Computed values

r2SCAN+rVV10 gives triclinic C28H40Cl4N2Nb [P1] a volume of 9.6 Å³/atom.